Computed values

r2SCAN+rVV10 run on Ca3 N1 P1 (space group P63/mmc) finished: volume of the unit cell (10 atoms) = 209.1 Å³
HSE06 hybrid DFT run on Mn2 Sc1 Si2 (space group I4/mmm) (remark: doubtful) finished: volume of the unit cell (Z = 2) = 166.7 Å³, volume per atom = 16.67 Å³
HSE06 hybrid DFT run on Be2Sn2P3As (space group C2) finished: volume of the unit cell (16 atoms) = 324.3 Å³, volume per atom = 20.27 Å³
r2SCAN meta-GGA run on In1 Li1 O2 (space group R-3m) finished: volume of the unit cell (hexagonal axes) = 130.6 Å³, number of formula units Z = 3, volume per atom = 10.89 Å³
DFT (PBEsol) run on Cd2 S2 Se3 Zn3 (space group Imm2) finished: volume of the unit cell = 463.2 Å³, number of formula units Z = 2
r2SCAN+U run on Co1 O3 Pt1 (space group R3c) finished: volume of the unit cell (hexagonal axes, Z = 6) = 318.3 Å³, volume per atom = 10.61 Å³
r2SCAN+rVV10 run on RbGa25Ge23Te24 (space group R3) finished: volume of the unit cell (hexagonal axes) = 6701 Å³, number of atoms in the cell = 219, volume per atom = 30.60 Å³
r2SCAN meta-GGA run on Cu5 Ga1 La2 (space group Cmcm) finished: volume of the unit cell = 598.4 Å³, number of atoms in the cell = 32, volume per atom = 18.70 Å³
DFT (PBEsol) run on C6 Ta1 V4 W1 (space group P-6) finished: volume of the unit cell (Z = 1) = 116.1 Å³, volume per atom = 9.677 Å³
r2SCAN meta-GGA run on I2 O3 Zr2 (space group C2/m) finished: volume of the unit cell (28 atoms) = 579.9 Å³
DFT (PBEsol) run on Nb1 O4 Y1 (space group P-4m2) finished: volume of the unit cell (Z = 1) = 67.20 Å³
B3LYP run on B3 Ba5 F1 O9 (space group Pnma) finished: volume of the unit cell = 1220 Å³, number of formula units Z = 4, volume per atom = 16.95 Å³
r2SCAN+D3(BJ) run on Nowotny–Juza LiZnN finished: volume of the unit cell (Z = 4) = 113.5 Å³, volume per atom = 9.460 Å³
r2SCAN meta-GGA run on As1 P6 Sb1 (space group R3) finished: volume of the unit cell (hexagonal axes, Z = 3) = 527.5 Å³, volume per atom = 21.98 Å³
Stillinger-Weber (force field) run on Cd3 Se2 Te2 Zn1 (space group Cm) finished: volume of the unit cell = 468.6 Å³, number of formula units Z = 2, volume per atom = 29.28 Å³
MACE-MPA-0 (machine-learned potential) run on Ag1 Al1 Mg6 (space group I4/mmm) finished: volume of the unit cell (16 atoms) = 335.2 Å³, volume per atom = 20.95 Å³
DFT (PBEsol) run on Al1 Ga5 P2 Sb4 (space group P3m1) finished: volume of the unit cell (12 atoms) = 308.9 Å³, volume per atom = 25.74 Å³
r2SCAN+rVV10 run on I4 Mg1 Sn1 (space group P-3m1) finished: volume of the unit cell = 447.1 Å³, number of atoms in the cell = 12
HISS run on Ag1 Cu1 Li4 (space group Amm2) finished: volume of the unit cell (Z = 2) = 191.9 Å³
PET-MAD-S 1.6 (machine-learned potential) run on Ba1 F6 Ga1 Li1 (space group P-31c) finished: volume of the unit cell (Z = 2) = 261.6 Å³
DFT (PBE) run on In2 N1 P1 (space group P3m1) finished: volume of the unit cell = 83.62 Å³, number of atoms in the cell = 4, volume per atom = 20.91 Å³
r2SCAN+U run on Ba1 Fe2 Na1 O6 (space group R-3m) finished: volume of the unit cell (hexagonal axes) = 737.4 Å³, number of formula units Z = 6, volume per atom = 12.29 Å³
MACE-MPA-0 (machine-learned potential) run on As1 Br1 Fe2 (space group R3m) (remark: not the ground state; doubtful: it relaxed to a cell whose proportions differ from the given one's by over 8%) finished: volume of the unit cell (hexagonal axes, 12 atoms) = 226.6 Å³
DFT (PBEsol) run on Li11 Rb1 S16 Sb3 Ta1 (space group P-1) finished: volume of the unit cell = 1473 Å³, number of atoms in the cell = 64, volume per atom = 23.01 Å³
DFT (PBEsol) run on Mg2 O3 Zn1 (space group P2/m) finished: volume of the unit cell = 113.7 Å³, number of formula units Z = 2
MEAM (force field) run on Co1 Cu2 (space group P2/m) finished: volume of the unit cell (Z = 2) = 70.32 Å³, volume per atom = 11.72 Å³
r2SCAN meta-GGA run on Ba1 Rh4 Sn2 Sr1 (space group P-6m2) finished: volume of the unit cell = 195.0 Å³, number of formula units Z = 1, volume per atom = 24.38 Å³
r2SCAN meta-GGA run on In1 Pd5 Y12 (space group Immm) finished: volume of the unit cell (36 atoms) = 953.6 Å³, volume per atom = 26.49 Å³
MACE-MPA-0 (machine-learned potential) run on Ca1 O4 Ru1 Sr1 (space group I4mm) finished: volume of the unit cell = 188.3 Å³, number of atoms in the cell = 14, volume per atom = 13.45 Å³
DFT (PBEsol) run on Mg5 Se4 Te1 (space group R3m) finished: volume of the unit cell (hexagonal axes) = 824.7 Å³, number of formula units Z = 3
PET-MAD-S 1.6 (machine-learned potential) run on Ag1 Zr1 (space group R-3m) finished: volume of the unit cell (hexagonal axes, Z = 3) = 122.5 Å³
r2SCAN+rVV10 run on Ba1 Li2 Te2 (space group P-3m1) finished: volume of the unit cell = 155.2 Å³, number of formula units Z = 1